At the HSE06 level, Rb2PdI2Br4 [I4/mmm] shows a theoretical E_gap of 1.05 eV.

According to r2SCAN+U, CoPt3O4 [C2/m] (remark: the magnetic order is undecided) has a total magnetic moment per atom of 0.00 μB per atom.